| Formula | Space group | Theory | Result |
|---|---|---|---|
| AuGaGeSe4 | I-4 | DFT (r2SCAN) | unit cell volume 350.1 Å³; number of atoms in the cell 14 |
| Se | Pm-3m | PBE+D3 | unit cell volume 22.28 Å³; number of atoms in the cell 1 |
| Th2TiN4 | Cmce | DFT (r2SCAN) | unit cell volume 389.5 Å³; number of formula units Z 4 |
| B2Te5 | I4/m | PET-OMat-S (machine-learned potential) | unit cell volume (Z = 2) 402.1 Å³ |
| intermetallic Pb3La3TlGa2 | P3 | DFT-PBE | unit cell volume 263.0 Å³; number of formula units Z 1; volume per atom 29.22 Å³ |
| intermetallic Zr2HfCu3 | P4/mmm | HSEsol | unit cell volume (6 atoms) 100.8 Å³ |
| titanium copper boride Ti5Cu4B8 | Immm | DFT (r2SCAN) | unit cell volume (34 atoms) 330.1 Å³ |
| bismuth oxyselenide | I4/mmm | AM05 | unit cell volume (10 atoms) 183.3 Å³; volume per atom 18.33 Å³ |
| zinc beryllium telluride ZnBeTe2 | I-42d | DFT (r2SCAN) | unit cell volume (Z = 4) 406.7 Å³; volume per atom 25.42 Å³ |
| 3R-tungsten(IV) selenide | R3m | GFN1-xTB (tight binding) | unit cell volume (hexagonal axes) 168.8 Å³; number of atoms in the cell 9; volume per atom 18.75 Å³ |
| ZnFeO(PO4) | Cc | r2SCAN+U | unit cell volume (Z = 4) 370.2 Å³ |
| Heusler MnCo2Si | - | SevenNet-l3i5 (machine-learned potential) | unit cell volume (16 atoms) 178.6 Å³; volume per atom 11.17 Å³ |
| copper tin antimonide CuSnSb | F-43m | DFT (LDA) | unit cell volume 261.1 Å³; number of formula units Z 4 |
| Sr2AlTaO6 | P4/mmm | DFT-PBEsol | unit cell volume 119.8 Å³; number of formula units Z 1 |
| Ga2AlSb2As | P3m1 | PET-OMAD-S (machine-learned potential) | unit cell volume 320.1 Å³; number of atoms in the cell 12 |
| MgMn3O4 | P-43m | hybrid DFT (HSE06) | unit cell volume 102.5 Å³; number of formula units Z 1 |